First-principles data

trigonal BaSi2 [P-3m1], at 2 GPa / r2SCAN / resistivity times mean free path, ρλ (along c): 30.45 10⁻¹⁶ Ω m²
tetragonal VTa₂W₃ [P4/mmm], in the unit cell of TiTa₂W₃ / PBEsol / resistivity times mean free path, ρλ (along c): 7.472 10⁻¹⁶ Ω m²
tetragonal TaGaAl₂ [I4/mmm] / r2SCAN / resistivity times mean free path, ρλ (along c): 63.84 10⁻¹⁶ Ω m²
Ir2In3 [P-3m1] / r2SCAN / resistivity times mean free path, ρλ (along c): 17.18 10⁻¹⁶ Ω m²
tetragonal NiRh₂Ga₃ [P4/mmm], in the unit cell of IrRh₂Ga₃ / PBEsol / resistivity times mean free path, ρλ (along c): 10.84 10⁻¹⁶ Ω m²
tetragonal TiRh₄ [I4/m] / r2SCAN / resistivity times mean free path, ρλ (along c): 13.34 10⁻¹⁶ Ω m²
tetragonal HfGaAl [P4/nmm] / PBEsol / resistivity times mean free path, ρλ (along c): 13.45 10⁻¹⁶ Ω m² / Poisson's ratio (Hill average): 0.305 / longitudinal speed of sound in a polycrystal: 4.630 km/s / transverse speed of sound in a polycrystal: 2.454 km/s / elastic Debye temperature: 316.8 K
Pt3Ag [I4/mmm] / PBEsol / resistivity times mean free path, ρλ (along c): 8.790 10⁻¹⁶ Ω m²